Calculated properties

With SevenNet-l3i5+D3(BJ) (machine-learned potential), we obtain for SrNb₂Se₆ (P3̄1m, #162) a cell volume (9 atoms) of 238.4 Å³.